Computed values

We ran Ziman's formula (on r²SCAN's electron-phonon coupling, with PBEsol's spin-orbit correction) on Pt4Zn3Ga [Pmmm] (spin-orbit: if heavy) and found that its phonon-limited TCR at 300 K (r2SCAN, including any SOC correction) is 0.345 % per K.